Calculated properties

We ran DFT-PBE on NaYO2 (R-3m) and found that its cell volume (hexagonal axes, Z = 3) is 169.4 Å³ and its volume per atom is 14.12 Å³.
We ran DFT-r2SCAN on BaCd2Ge2 (Fmmm) and found that its cell volume (Z = 4) is 502.9 Å³ and its volume per atom is 25.15 Å³.
When ordered Rb0.5Na0.5MgBi (P4mm) is calculated with DFT-PBEsol, the cell volume (6 atoms) is 197.0 Å³ and the volume per atom is 32.83 Å³.
We ran DFT-r2SCAN on Mg2ZrIn3 (Cmmm) and found that its cell volume is 260.2 Å³, its number of formula units Z is 2 and its volume per atom is 21.68 Å³.
When Ga3N2As (P3m1) is calculated with DFT-PBEsol, the cell volume (6 atoms) is 88.06 Å³.
When YRhCu (Cmcm) is calculated with DFT-r2SCAN, the cell volume (Z = 4) is 213.6 Å³.
When Mo2SeTe3 (P3m1) is calculated with optB88-vdW, the cell volume is 154.1 Å³ and the number of formula units Z is 1.
When Sc2ZrN (Immm) is calculated with DFT-r2SCAN, the cell volume (8 atoms) is 146.9 Å³ and the volume per atom is 18.36 Å³.